First-principles data

Task: estimate the PET-OMAD-S+D3(BJ) (machine-learned potential) result for γ-indium(II) selenide in R3m, #160.
Answer: unit-cell volume (hexagonal axes, Z = 6) 327.7 Å³